Simulation summary

Calculations on Co2PtNi (space group I4/mmm) with WC (remark: another spin order may be lower) yield a net magnetic moment of 4.65 μB per formula unit. With DFT-r2SCAN, we obtain for Li2CrUSe4 (space group P2/m, no. 10) a net magnetic moment of 6.0 μB per formula unit. With DFT-PBEsol, we obtain for LaCo4Ni (space group Cmmm, no. 65) a net magnetic moment of 5.70 μB per formula unit. Calculations on Pt5SnGe (space group P4/mmm, no. 123) with DFT-r2SCAN yield a net magnetic moment of 0.00 μB per formula unit. With PBEsol+SOC, we obtain for HoCo3B2 (space group P6/mmm, no. 191) (remark: doubtful: the cells may be in different spin or electronic states, so their differences needn't come from the stated change; other calculations of this phase find no net moment) a net magnetic moment of 3.98 μB per formula unit. Calculations on CeBiO2Te (space group P2_1/m, no. 11) with DFT-PBEsol (remark: another spin order may be lower) yield a net magnetic moment of 0.85 μB per formula unit. With DFT-r2SCAN, we obtain for LaCu2 (space group P6/mmm, no. 191) a net magnetic moment of 0.00 μB per formula unit. Calculations on MnNi4Si6 (space group I-42m, no. 121) with DFT-HSE06 (remark: another spin order may be lower) yield a net magnetic moment of 4.34 μB per formula unit. With MVS, we obtain for NpMn2Si2 (space group I4/mmm, no. 139) (remark: doubtful; other calculations of this phase find no net moment) a net magnetic moment of 1.50 μB per formula unit. With r2SCAN+rVV10, we obtain for GeAsTe2I (space group P3m1) a net magnetic moment of 0.00 μB per formula unit. Calculations on Li2Nb4O11 (space group R3c, no. 161) with DFT-r2SCAN yield a net magnetic moment of 0.00 μB per formula unit. Calculations on FeGa (space group Pm-3m, no. 221) with HISS (remark: doubtful: the run may have ended in a false, metastable or unconverged electronic or spin state) yield a net magnetic moment of 2.48 μB per formula unit. Calculations on LiVF3 (space group R3c) with r2SCAN+U yield a net magnetic moment of 3.0 μB per formula unit. With r2SCAN+rVV10, we obtain for Hg3Ga2Te5Br2 (space group P1, no. 1) a net magnetic moment of 0.00 μB per formula unit. Calculations on VMn2Sn (space group Fm-3m, no. 225) with DFT-r2SCAN (remark: doubtful) yield a net magnetic moment of 4.99 μB per formula unit. Calculations on MoRe4Si3 (space group I4/mcm, no. 140) with DFT-PBEsol yield a net magnetic moment of 0.00 μB per formula unit.